Computed values

DFT (r2SCAN) run on Gd2O2(CN2) (space group P-3m1) finished: bulk over shear modulus = 4.65, longitudinal sound speed = 5.02 km/s, transverse sound speed = 2.05 km/s, mean sound speed = 2.32 km/s, Debye temperature = 284 K, minimum lattice thermal conductivity = 0.85 W/(m K)